At the DFT-r2SCAN level, AuHfSi [Cmcm] shows a Drude plasma energy ħΩ_p of 4.69 eV, a root mean square (RMS) electron velocity on the Fermi surface of 6.40 ×10⁵ m/s, a product of resistivity and mean free path of 15.2 ×10⁻¹⁶ Ω m², a smallest intraband plasma frequency of 2.85 eV, a highest plasma frequency ω_p in any direction of 5.65 eV and a best-axis ρλ of 10.7 ×10⁻¹⁶ Ω m². At the r²SCAN+rVV10 level, YN(100)/ScAlN2(110) [wurtzite (10-10)], fit 3 shows a separation work of 1.50 J m-2, a d_min (film–substrate) of 2.08 Å and an interfacial dipole energy of -0.407 eV. At the mBEEF level, Ni6Ti4ScMg [I4/mmm] (-2.4% uniaxial strain parallel to [110]) shows a density of electronic states g(E) within roughly 0.4 eV on either side of the Fermi level of 0.905 states/eV per atom. At the r²SCAN+rVV10 with HSE06 band edges level, NiSb2(010) on Gd3NbO7(100) (remark: this method failed a lab check: a barrier's change between two metals on one substrate; 4f levels left out) shows an n-type barrier height of 1.25 eV and a p-type barrier height of 3.01 eV. At the r²SCAN+rVV10 with HSE06 band edges level, a C substitutional on O in SnO [Pmn2_1] shows a spectral width of the emission at room temperature (e⁻ capture, initial q = 0) of 0.34 eV. According to vdW-DF3-opt2, Bi2PbS4 [Pnma] has a formation energy from the elements of -0.5 eV per atom. According to r²SCAN+U, MoCu2O6 [P4_2/mnm] has a formation energy from the elements of -1.1 eV per atom. According to r²SCAN+D3(BJ)-ATM, TiCsO6Cl [P312] has a static relative permittivity of 12. At the Boltzmann equation in the hybrid HSE06+D3 level, Bi8Te3 [R-3m] (remark: without scattering by electrons, k-mesh untested; metallic, and in good metals electrons carry most of the heat; the lattice part leaves out scattering by electrons, so may be too high) shows a ratio of largest to smallest principal lattice thermal conductivity at room temperature from the phonon Boltzmann equation at the HSE06 level of 1.10, a κ_L along the lowest-κ_L direction (HSE06, 300 K) of 2.65 W m-1 K-1 and an average lattice thermal conductivity at room temperature from the Boltzmann transport equation (HSE06) of 2.82 W m-1 K-1. At the DFT-r2SCAN level, SnIn2S4 [Cmcm] shows a shortest In–S distance of 2.55 Å and a shortest Sn–S distance of 2.70 Å. At the r²SCAN+U level, Sr2La2CoFeO8 [Pm] shows a b-axis hole effective mass of 2.1 mₑ, an effective hole mass parallel to a of 2.4 mₑ and an effective hole mass along the ab-plane normal of 26 mₑ. According to DFT-r2SCAN, PtFeW2 [I4/mmm] has an abs(m_spin) on Fe (SOC) of 2.58 μ_B. According to r²SCAN with spin–orbit coupling, paraelectric SbSI has an undoped Seebeck coefficient at 900 K in the density-of-states scattering model of -819 μV/K. According to PET-OMat-S (machine-learned potential), PdAu2Zn2 [R-3m] (remark: without LO-TO splitting) has a highest phonon wavenumber at q = 0 (without LO–TO splitting) of 173 cm⁻¹. At the r²SCAN+U level, NiAgYF6 [P-31c] shows a zz component of the Ag electric-field-gradient tensor in its principal axis system of 1.55 ×10²¹ V/m², an EFG asymmetry parameter η at the Ag site of 0.00, a zz component of the Y electric-field-gradient tensor in its principal axis system of 8.70 ×10²¹ V/m², an EFG asymmetry parameter η at the Y site of 0.00, a zz component of the Ni electric-field-gradient tensor in its principal axis system of 0.21 ×10²¹ V/m² and an EFG asymmetry parameter η at the Ni site of 0.00. At the DFT-r2SCAN level, Al3RhGd2 [P6_3/mmc] shows a Gd 5d partial density of states at the Fermi level per eV per Gd atom of 0.47, a Gd 4f partial density of states at the Fermi level per eV per Gd atom of 0.025, a Rh 4d partial density of states at the Fermi level per eV per Rh atom of 0.40 and an Al 3p partial density of states at the Fermi level per eV per Al atom of 0.21.